Calculated properties

formula, space group, functional, result
InAlSb2, #122, r2SCAN, temperature coefficient of the band gap at 300 K -0.39 meV/K; ΔEg(ZPR) -53 meV; band gap renormalization at 300 K -137 meV; change in band gap from 0 to 300 K -84 meV; mean ε∞ 12.00
In3AlN4, #8, r2SCAN, lattice dilation term of the bandgap temperature coefficient at 300 K -0.03 meV/K; lattice expansion contribution to the zero-point renormalization of the band gap -22 meV; implicit (lattice dilation) shift of Eg at 300 K from its static-lattice value -25 meV
Cu2BeSiS4, #121, r2SCAN, constant-volume temperature coefficient of the bandgap at 300 K -0.16 meV/K; fixed-lattice el-ph contribution to ΔEg(ZPR) -105 meV; vibrational correction to the static bandgap at 300 K without lattice expansion -120 meV
Zr2TiO6, #136, r2SCAN, constant-volume temperature coefficient of the bandgap at 300 K -0.22 meV/K; fixed-lattice el-ph contribution to ΔEg(ZPR) -559 meV; vibrational correction to the static bandgap at 300 K without lattice expansion -578 meV
ScGa3N4, #8, r2SCAN, temperature coefficient of the band gap at 300 K -0.52 meV/K; ΔEg(ZPR) -275 meV; band gap renormalization at 300 K -366 meV; change in band gap from 0 to 300 K -91 meV; mean ε∞ 5.80
antiperovskite Ca3BiN, -, r2SCAN, temperature coefficient of the band gap at 300 K 0.10 meV/K; ΔEg(ZPR) -29 meV; band gap renormalization at 300 K -1 meV; change in band gap from 0 to 300 K 28 meV; mean ε∞ 9.70
GaAlSb2, #160, r2SCAN, temperature coefficient of the band gap at 300 K -0.31 meV/K; ΔEg(ZPR) -46 meV; band gap renormalization at 300 K -111 meV; change in band gap from 0 to 300 K -65 meV; mean ε∞ 12.50